## RuSi(0 0 1) slab (Immm, #71), terminated by Ru over 2 Si
DFT-r2SCAN results
work function: 3.75 eV

## K$_{2}$CdSnI$_{6}$ (R3, #146), +1% biaxial strain in the (0001) plane
DFT-PBEsol results
hole mass (harmonic mean over directions): 0.667 m_e
energy relative to the unstrained cell: 0.573 meV/atom
mean in-plane stress, positive in tension: 0.241 GPa

## TaCu (P$\bar{6}$m2, #187), on the lattice of TaAl
HSE12s+SOC results
calculated band gap: 0.00 eV

## Gd2Fe3Si5 (P4/mnc)
DFT-r2SCAN results
magnetic moment: 0.00 μB/atom

## double perovskite Sr$_{2}$YSbO$_{6}$
r2SCAN with independent particles and HSE06's gap, where absorption reaches 1 per μm results
remark: by direct transitions alone, 0.41 eV above the indirect gap
photon energy at which absorption reaches 1 per μm: 6.18 eV

## La$_{4}$SnTe$_{2}$S (Imma, #74)
r2SCAN+rVV10 results
colour CIELAB (L*): 63
colour CIELAB (a*): -3
colour CIELAB (b*): 4
colour CIELAB (C*): 5

## Ba$_{5}$As$_{2}$O$_{2}$ (Ima2, #46)
r2SCAN+rVV10 and r2SCAN results
strongest Raman line: 157 cm-1
strongest Raman line percent of area: 22
strongest Raman line efficiency: 690 ×10⁻⁹ per cm per sr
total Raman efficiency: 3100 ×10⁻⁹ per cm per sr
mean electronic permittivity: 6.56

## chalcopyrite ZnSiAs$_{2}$
r2SCAN+rVV10 results
lattice thermal conductivity in its best direction at 300 K by the Boltzmann equation in r2SCAN: 23.79 W/(m K)
rise in the lattice thermal conductivity in r2SCAN with dispersion forces at 300 K with one isotope of each element: 4.1 %